r2SCAN meta-GGA gives Ti8IrPd3 in P4/mmm, #123 a mean Bader charge (Ir) of -1.82 e and a mean Bader charge (Pd) of -1.48 e.

r2SCAN+rVV10 gives KIBrF in R3m, #160 a mean Bader charge (K) of 0.88 e, a mean Bader charge (I) of 0.33 e, a mean Bader charge (Br) of -0.45 e and a mean Bader charge (F) of -0.76 e.

r2SCAN meta-GGA predicts that ThZn3Ga in I4mm, #107 has a mean Bader charge (Th) of 1.68 e, a mean Bader charge (Zn) of -0.34 e and a mean Bader charge (Ga) of -0.65 e.

r2SCAN meta-GGA gives Sc8Al in I4/mmm, #139 a mean Bader charge (Al) of -2.43 e.

r2SCAN meta-GGA gives Rh3InPbS2 in R-3m a mean Bader charge (Rh) of -0.12 e, a mean Bader charge (In) of 0.82 e, a mean Bader charge (Pb) of 0.72 e and a mean Bader charge (S) of -0.59 e.

r2SCAN meta-GGA predicts that Zr3Te in P4/mmm has a mean Bader charge (Zr) of 0.44 e and a mean Bader charge (Te) of -1.33 e.

r2SCAN meta-GGA predicts that La2Ru5Ga9 in I4/mmm, #139 has a mean Bader charge (La) of 1.37 e, a mean Bader charge (Ru) of -0.68 e and a mean Bader charge (Ga) of 0.08 e.

r2SCAN+rVV10 predicts that BaAgPuTe3 in Cmcm, #63 has a mean Bader charge (Ag) of 0.00 e, a mean Bader charge (Ba) of 1.42 e, a mean Bader charge (Pu) of 1.59 e and a mean Bader charge (Te) of -1.00 e.